DFT results

## Mg2C3 in C2/m
r²SCAN results
unit cell volume: 107.9 Å³
number of formula units Z: 2